Computed values

rhombohedral Sr2BiI (space group R-3m, #166) by hybrid DFT (HSE06) -> complexity factor of the holes in HSE06 1.1, hole mass in HSE06, in the lightest direction 0.30 mₑ, hole mass in HSE06, in the heaviest direction 1.41 mₑ, least vertical distance from the holes' band to the next, near its edge, in HSE06 0.52 eV, assured complexity factor of the holes in HSE06 1.1, assured density-of-states mass of the holes in HSE06 0.42 mₑ
orthorhombic In4SeS5 (space group Pmmn, #59) by hybrid DFT (HSE06) -> complexity factor of the holes in HSE06 2.6, hole mass in HSE06, in the lightest direction 0.37 mₑ, hole mass in HSE06, in the heaviest direction 3.99 mₑ, least vertical distance from the holes' band to the next, near its edge, in HSE06 0.09 eV, assured complexity factor of the holes in HSE06 2.6, assured density-of-states mass of the holes in HSE06 1.69 mₑ